Simulation summary

With PBEsol, we obtain for Ta5Co [P2/m] (remark: doubtful: it relaxed to a cell whose proportions differ from the given one's by over 8%; another spin order may be lower) a total magnetic moment of 0.56 μB per formula unit.